First-principles data

Q: What does r2SCAN give for Ga$_3$Zn$_5$Ca$_2$ (Ibam)?
A: The energy above hull is 18 meV/atom, the cohesive energy is 2.37 eV/atom, the states at Fermi level is 0.34 per eV per atom, the unenhanced Sommerfeld coefficient is 8.0 mJ/(mol K²) and the density is 5.48 g/cm³.

Q: What does r2SCAN give for VMo2B2 (Cmmm)?
A: The energy above hull is 74 meV/atom, the cohesive energy is 6.21 eV/atom, the states at Fermi level is 0.42 per eV per atom, the unenhanced Sommerfeld coefficient is 4.95 mJ/(mol K²) and the density is 8.06 g/cm³.